First-principles data

Task: estimate the DD-RSH-CAM result for Cu2InAlSe4 (space group I-4, no. 82).
Answer: calculated band gap by DD-RSH-CAM 2.25 eV